Computed values

La2Ni3Si2 (space group P21/c), La 3d core level, reference: fcc lanthanum, in space group 225
functional: r²SCAN
initial-state contribution to the core-level shift: -0.36 eV

CaFe2O4-type BaLa₂O₄, La 3d core-level photoemission, reference: fcc lanthanum, in space group 225
functional: r²SCAN
initial-state contribution to the core-level shift: -3.89 eV

LaPd₄CuIn₂ (space group R3̄m, No. 166), La 3d core-level photoemission, reference: fcc lanthanum, in space group 225
functional: r²SCAN
initial-state contribution to the core-level shift: 0.04 eV